Formula  Symmetry  Theory  Result
Ga2MgN4Sn  Fmm2  r2SCAN meta-GGA  unit cell volume 403.3 Å³; number of formula units Z 4; volume per atom 12.60 Å³
Br2H2OSZr2  Pm  SevenNet-l3i5+D3(BJ) (machine-learned potential)  unit-cell volume (Z = 1) 141.8 Å³
Ge2Hg2P3Sb  C2  DFT (PBEsol)  unit-cell volume (16 atoms) 385.6 Å³
LuRhCo  Imma  PET-OMat-S (machine-learned potential)  conventional cell volume (12 atoms) 191.4 Å³; volume per atom 15.95 Å³